Simulation summary

TaAg2In (space group P4mm, tetragonal), constrained to the ZrAg2In lattice; r2SCAN; phonon contribution to the basal-plane electrical resistivity at 300 K 31.81 μΩ·cm; phonon-limited resistivity along the c axis at 300 K 37.20 μΩ·cm; λep 0.611; electronic mean free path at T = 300 K 4.909 nm
osbornite (TiN), biaxially strained by +1% in the (001) plane; PBEsol; phonon contribution to the basal-plane electrical resistivity at 300 K 16.45 μΩ·cm; phonon-limited resistivity along the c axis at 300 K 13.88 μΩ·cm; λep 0.709; electronic mean free path at T = 300 K 4.009 nm [experiment: unstrained TiN (face-centred cubic, Fm-3m): resistivity = 25 μΩ cm (298 K), resistivity = 21.7 μΩ cm]
AgCu2AlS4 (space group I-42m, tetragonal); r2SCAN; phonon contribution to the basal-plane electrical resistivity at 300 K 59.67 μΩ·cm; phonon-limited resistivity along the c axis at 300 K 74.23 μΩ·cm; λep 0.497; electronic mean free path at T = 300 K 3.732 nm
hcp Zr; r2SCAN; phonon contribution to the basal-plane electrical resistivity at 300 K 44.54 μΩ·cm; phonon-limited resistivity along the c axis at 300 K 37.80 μΩ·cm; λep 0.533; electronic mean free path at T = 300 K 3.892 nm [experiment: resistivity = 40 μΩ cm (hexagonal, 273 K), electron–phonon coupling constant = 0.41 (hcp)]